Computed values

[LAK] YMgNO [P4/mmm]: V/N = 12.9 Å³ per atom
[HSE06 + spin-orbit coupling] ordered HgTe0.75Se0.25 [Pmn2_1], p-type carriers: maximum power factor divided by relaxation time at 300 K = 3.5 ×10¹⁰ W/(m K² s), maximum power factor divided by relaxation time at 600 K = 10 ×10¹⁰ W/(m K² s), maximum power factor divided by relaxation time at 900 K = 18 ×10¹⁰ W/(m K² s)
[r²SCAN + spin-orbit coupling] Ni12RhGa3 intermetallic [P4/mmm]: total spin magnetisation (μ₀M_spin) = 0.41 T
[DFT (r2SCAN)] Fe2Al [P-3m1], (01-12) surface: work function = 4.29 eV